First-principles data

Within r²SCAN, orthorhombic calcium monocarbide in #71 is found to have a net magnetic moment per formula unit of 0.00 μB.
rhombohedral AgCr11O17 in #160 was studied in PBE+U (remark: another spin order may be lower), where its net magnetic moment per formula unit equals 33.00 μB.
Within r²SCAN, tetragonal WTcIr2 in #123 (remark: the magnetic order is undecided) is found to have a net magnetic moment per formula unit of 0.25 μB.
Within r²SCAN+U, cubic Cd2Fe2O7 in #227 is found to have a net magnetic moment per formula unit of 6.00 μB.
Within GGA-PBEsol, hexagonal Co3Ni in #187 is found to have a net magnetic moment per formula unit of 5.49 μB.
orthorhombic Ru2SiP in #26 was studied in r²SCAN, where its net magnetic moment per formula unit equals 0.00 μB.
monoclinic Ta5VC6 in #12 was studied in r²SCAN, where its net magnetic moment per formula unit equals 0.00 μB.
Within r²SCAN+U, MnPO3 in P-31m is found to have a net magnetic moment per formula unit of 0.00 μB.